Computed values

crystal; symmetry; method; remark; result
CaIn₂Bi; #12; SOGGA; -; "unit-cell volume 212.5 Å³; number of atoms in the cell 8"
χ-WCo₃; -; r²SCAN; -; "unit-cell volume 90.84 Å³; number of formula units Z 2; volume per atom 11.35 Å³"
Zn₂SeS; #115; PBE+D3(BJ); -; "unit-cell volume 83.70 Å³; number of atoms in the cell 4"
In₅GaAl₂P₆As₂; #8; SevenNet-l3i5 (machine-learned potential); -; "unit-cell volume 796.2 Å³; number of atoms in the cell 32"
Th₂TaVN₆; #14; r²SCAN; -; unit-cell volume (20 atoms) 247.0 Å³
Ni₅SnSe₂; #139; r²SCAN; -; unit-cell volume (16 atoms) 252.6 Å³
Ti₂Si; #140; r²SCAN; -; "unit-cell volume 185.4 Å³; number of atoms in the cell 12"
CrSi₄O₁₁; #26; r2SCAN+U+rVV10; -; "unit-cell volume 503.0 Å³; number of atoms in the cell 32"
BaHf(PO4)2; C2/m; r²SCAN; -; unit-cell volume (Z = 2) 358.1 Å³
BaSrF₄; #123; PBE+D3; -; "unit-cell volume (6 atoms) 109.3 Å³; volume per atom 18.21 Å³"
LaZnGe₂; #11; SevenNet-0 (machine-learned potential); -; "unit-cell volume 173.6 Å³; number of formula units Z 2"
Pd2P; Cmc21; MACE-MPA-0 (machine-learned potential); doubtful: it relaxed to a cell whose proportions differ from the given one's by over 8%; unit-cell volume (24 atoms) 359.2 Å³